First-principles data

[r²SCAN+rVV10] PN4H8I [P4/nbm]: nearest-neighbour bond length d(N–H) = 1.01 Å, nearest-neighbour bond length d(P–N) = 1.62 Å, nearest-neighbour bond length d(H–I) = 2.73 Å
[BLYP] α-Sm [R-3m] (remark: 4f moments left out): magnetic moment per atom = 0.00 μB per atom